tetragonal CZr2 [P42/mnm] | DFT-r2SCAN | volume of the conventional unit cell: 103.1 Å³ | number of formula units Z: 2
monoclinic Ge2Pd3PtSi2Zr4 [Pm] | PET-OMat-S (machine-learned potential) | volume of the conventional unit cell (12 atoms): 203.8 Å³